Simulation summary

crystal, space group, theory, result
cubic TaCu, "Pm-3m, no. 221", MACE-MPA-0 (machine-learned potential), unit cell volume (Z = 1) 29.65 Å³
W4Sb3As3Se8, P3, HSE06+D3, unit cell volume (Z = 1) 416.5 Å³
monoclinic H2FeSeO5, "C2/c, no. 15", DFT-PBE, unit cell volume (36 atoms) 414.7 Å³; volume per atom 11.52 Å³
tetragonal Mn3Ni, "P-4m2, no. 115", MACE-MPA-0 (machine-learned potential), unit cell volume (Z = 1) 45.38 Å³; volume per atom 11.34 Å³
monoclinic NO2Cl, "P21, no. 4", optB86b-vdW, unit cell volume (Z = 2) 143.4 Å³; volume per atom 17.92 Å³
cubic CsPaO3, "Pm-3m, no. 221", DFT (r2SCAN), unit cell volume (Z = 1) 86.95 Å³
hexagonal BaAgP, "P-6m2, no. 187", SCAN, unit cell volume (3 atoms) 77.87 Å³
orthorhombic UWO5, "P2221, no. 17", DFT (r2SCAN), unit cell volume (14 atoms) 198.1 Å³